DFT results

Calculations on monoclinic YbZrSi2O7 (C2) with r2SCAN yield a unit-cell volume (22 atoms) of 275.2 Å³ and a volume per atom of 12.51 Å³.

With r2SCAN, we obtain for cubic Y2PtCu (Fm-3m) a unit-cell volume (16 atoms) of 334.6 Å³ and a volume per atom of 20.91 Å³.

With r²SCAN+U+rVV10, we obtain for monoclinic NiMn5Cl12 (C2/m) a unit-cell volume of 804.6 Å³, a number of atoms in the cell of 36 and a volume per atom of 22.35 Å³.

With r²SCAN+rVV10, we obtain for Ag2HgI4 (I-42m) a unit-cell volume (14 atoms) of 511.1 Å³ and a volume per atom of 36.51 Å³.

Calculations on triclinic GaSeTe (P1) with r2SCAN yield a unit-cell volume of 168.9 Å³ and a number of formula units Z of 2.

With r2SCAN, we obtain for RbNaCdSnS4 (I-4) a unit-cell volume (16 atoms) of 440.9 Å³ and a volume per atom of 27.56 Å³.

Calculations on tetragonal magnesium metaniobate (P4_2/mnm) with PBE yield a unit-cell volume of 209.8 Å³ and a number of atoms in the cell of 18.

With PBE, we obtain for Ni2TeCS2 (P21) a unit-cell volume (Z = 2) of 190.6 Å³.

With SevenNet-l3i5 (machine-learned potential), we obtain for rhombohedral KLuTe2 (R-3m) a unit-cell volume (hexagonal axes, Z = 3) of 422.2 Å³ and a volume per atom of 35.18 Å³.

Calculations on rhombohedral Ba2SrMn2O8 (R-3m) with HSE12 yield a unit-cell volume (hexagonal axes, 39 atoms) of 585.6 Å³.

Calculations on hexagonal MgZnO2 (P-6m2) with LDA yield a unit-cell volume of 43.11 Å³ and a number of formula units Z of 1.

Calculations on tetragonal gallium mononitride (P4_2/mnm) with r2SCAN yield a unit-cell volume (8 atoms) of 95.52 Å³ and a volume per atom of 11.94 Å³.